Computed values

ThGeTe4 (space group Cmc2_1) by r²SCAN+D4 → conventional cell volume (24 atoms) 821.8 Å³, volume per atom 34.24 Å³